r²SCAN gives ilmenite-type CuVO3 in R-3 a total magnetic moment per atom of 0.00 μ_B/atom. HSE03 gives an isolated sheet of ordered SnS0.5Se0.5 in P21/m (layer count 1) an E_vac − E_CBM of 3.27 eV. PBEsol predicts that MgRuGe in P4/nmm has a resistivity ρ at 300 K of 22.8 μΩ-cm. PBE+rVV10L gives AlBNAs in R3m (-1% uniaxial strain parallel to [0001]) a computed band gap Eg of 0.31 eV. r²SCAN predicts that ScBeP in P4/nmm has a D_calc of 3.45 g/cc, an E_coh of 4.52 eV atom⁻¹ and a total density of states (TDOS) at EF of 0.31 per eV per atom. r²SCAN gives Pb2MgWO6 (lead magnesium tungstate) in Pnma a D_calc of 9.14 g/cc, an energy above the lowest-energy combination of other phases of -4 meV atom⁻¹ and an E_coh of 5.34 eV atom⁻¹. In experiments on Pb2MgWO6 (C2221), the density is 9190 kg/m³, or 9.19 g/cm³. PBEsol gives ScRu in Pm-3m (fixed TiRu cell) a computed band gap Eg of 0.00 eV. a learned potential, at 300 K with vibrations, on a structure that the potential relaxed and DFT didn't predicts that Ba2Au3Ge5 in P-4m2 has a vibrationally corrected equilibrium volume at 300 K (machine learning interatomic potential) of 22.38 Å3/atom. r²SCAN predicts that π-samarium borate in C2/c has an enthalpy of formation of -3.33 eV atom⁻¹. r²SCAN predicts that Ni3HgSnS2 in R-3m has a total magnetic moment per atom of 0.00 μ_B/atom. r²SCAN predicts that Cs4PbSF4 in Cm has a D_calc of 4.89 g/cc, an energy above the lowest-energy combination of other phases of 53 meV atom⁻¹ and an E_coh of 3.57 eV atom⁻¹. LDA predicts that α-magnesium has a near-Fermi-level density of states (DOS, window half-width ≈ 0.4 eV) of 0.372 states/eV per atom. r2SCAN+rVV10 predicts that ordered KTa0.5Nb0.5Se3 in Cm has a D_calc of 5.04 g/cc, an energy above the lowest-energy combination of other phases of 10 meV atom⁻¹, an E_coh of 4.41 eV atom⁻¹ and a total density of states (TDOS) at EF of 0.11 per eV per atom. r2SCAN+rVV10 gives RbIO3 (rubidium iodate) in R3m a static dielectric constant ε0 of 7.3. r2SCAN+rVV10 predicts that SrPdF6 in R-3m has a D_calc of 4.99 g/cc and an E_coh of 4.07 eV atom⁻¹. PBE predicts that ordered Mo0.5W0.5O3 in Amm2 (remark: doubtful) has a reciprocal of the direction-averaged inverse hole effective mass of 1.641 m_0.